Simulation summary

ordered Ba₀.₅Sr₀.₅TiO₃ in No. 8; PBEsol; unit cell volume (20 atoms): 246.8 Å³; volume per atom: 12.34 Å³
HfWV2O8 in Pmmm; PBE; volume of the conventional unit cell: 135.4 Å³; number of formula units Z: 1
Rb₇Pt₆Sb₄ in No. 166; r²SCAN+rVV10; conventional cell volume (hexagonal axes): 1506 Å³; number of formula units Z: 3; volume per atom: 29.53 Å³
HfTaSi in No. 189; r2SCAN; volume of the conventional unit cell: 157.5 Å³; number of atoms in the cell: 9
Cs12Ba6MnMo11O48 in P1; r²SCAN+U; cell volume V: 1538 Å³; number of atoms in the cell: 78; volume per atom: 19.72 Å³
HgZn₄Se₄Te in No. 44; PBEsol+D3(BJ); unit cell volume: 475.8 Å³; number of formula units Z: 2
CuMgO₂ in No. 51; r2SCAN; volume of the conventional unit cell: 75.44 Å³; number of atoms in the cell: 8; volume per atom: 9.430 Å³
ordered SnSi₁.₅Ge₁.₅C in No. 119; MACE-MPA-0 (machine-learned potential) (remark: doubtful: it relaxed to a cell whose proportions differ from the given one's by over 8%); unit cell volume (20 atoms): 376.9 Å³
Sb₂O₂BrI in No. 99; PET-OMat-S+D3(BJ) (machine-learned potential); volume of the unit cell: 127.0 Å³; number of formula units Z: 1
PbLa₃VO₈ in No. 63; r2SCAN; unit-cell volume: 835.6 Å³; number of formula units Z: 4
RuO₄ in No. 15; rev-vdW-DF2; volume of the conventional unit cell (Z = 4): 306.0 Å³
Mg₂ZrVN₄ in No. 10; SevenNet-0 (machine-learned potential); unit-cell volume (8 atoms): 85.49 Å³; volume per atom: 10.69 Å³
Na4Co3O8 in P1; r²SCAN+U; unit cell volume (15 atoms): 162.9 Å³
Cd₂Zn₄S₃Se₃ in No. 156; r2SCAN; cell volume (Z = 1): 275.8 Å³
CrRhNi₂ in No. 22; PBEsol (remark: doubtful: it relaxed to a cell whose proportions differ from the given one's by over 8%); unit cell volume: 183.1 Å³; number of atoms in the cell: 16
MoZnSb in No. 107; TM; unit cell volume: 100.2 Å³; number of atoms in the cell: 6
ZrHfTi₂O₈ in No. 2; PBE; cell volume V: 141.1 Å³; number of formula units Z: 1
Ga3As2Sb in P3m1; LDA; unit-cell volume: 144.6 Å³; number of formula units Z: 1
spinel CdIn2O4 in Fd-3m; mBEEF; volume of the conventional unit cell (Z = 8): 791.4 Å³
YbCmSe3 in Cmcm; r²SCAN+rVV10; cell volume (20 atoms): 513.0 Å³; volume per atom: 25.65 Å³
Cd3SSeTe in Imm2; Stillinger-Weber (force field); unit-cell volume (12 atoms): 343.7 Å³
cubic TiS₂ in No. 227; r2SCAN; cell volume V (48 atoms): 944.6 Å³; volume per atom: 19.68 Å³
YScBN₃ in No. 6; MACE-MPA-0 (machine-learned potential) (remark: doubtful: it relaxed to a cell whose proportions differ from the given one's by over 8%); cell volume (12 atoms): 150.5 Å³
LaRhGe3 in I4mm; WC; unit cell volume: 195.4 Å³; number of atoms in the cell: 10; volume per atom: 19.54 Å³
InB₅N₃P₃ in No. 38; r²SCAN+D3(BJ); cell volume V: 367.7 Å³; number of formula units Z: 2
NaAuC2 in P-6m2; PBEsol; conventional cell volume (Z = 1): 86.36 Å³
NaLiZnGeSe4 in Pc; HSE06; unit cell volume (16 atoms): 412.5 Å³
HfSi₆C₄Ge₃ in No. 160; GFN1-xTB (tight binding); unit cell volume (hexagonal axes, 42 atoms): 667.6 Å³; volume per atom: 15.90 Å³
SrNi₄Sb₂ in No. 166; r2SCAN; cell volume (hexagonal axes): 376.7 Å³; number of atoms in the cell: 21
ScSbS₃ in No. 62; r²SCAN+rVV10; unit cell volume (Z = 4): 459.4 Å³
Ge₂BiSbSe₅ in No. 8; PBEsol; cell volume V: 465.3 Å³; number of formula units Z: 2
SrZrO₃ in No. 74; LDA; conventional cell volume (20 atoms): 267.9 Å³